DFT results

Within r²SCAN+rVV10, Tl3Bi2UTe6 (C2/m) is found to have a V/N of 35.3 Å^3/atom.

Within HSE06 hybrid DFT, CaRh2GaSi (I4mm) is found to have a ΔEf of -1.01 eV per atom.